* monoclinic SbNbO₄ [C2/c]: r2SCAN cell volume V (24 atoms) 313.7 Å³
* orthorhombic SnSrSSe [Pmm2]: r2SCAN volume of the unit cell 114.2 Å³, number of atoms in the cell 4
* monoclinic Zn₃MgCd₄S₂Te₆ [Cm]: r2SCAN unit cell volume 956.2 Å³, number of formula units Z 2, volume per atom 29.88 Å³
* rhombohedral MnCa₄Te₅ [R-3m]: r2SCAN cell volume (hexagonal axes) 927.9 Å³, number of formula units Z 3
* BaAlSiF [P4/nmm]: SCAN+rVV10 volume of the unit cell (Z = 2) 171.8 Å³
* hexagonal RhY₃Mg₃Si₂ [P-62m]: PBEsol unit cell volume (Z = 1) 186.0 Å³
* hexagonal H₄AsF [P6₃mc]: PBE (remark: doubtful) unit cell volume 317.7 Å³, number of atoms in the cell 12
* cubic Zn₂₀Fe₂Tb [Fd-3m]: r2SCAN conventional cell volume (184 atoms) 2692 Å³